Calculated properties

ZrHfZn4 (space group F-43m) by PBEsol → volume of the conventional unit cell (24 atoms) 382.1 Å³